First-principles data

HSE06+D3 gives orthorhombic ZrSnS₃ (space group Pnma, #62) a net moment per formula unit of 0.00 μB.
DFT (r2SCAN) predicts that trigonal LiSrRhF₆ (space group P312, #149) has a net moment per formula unit of 0.00 μB.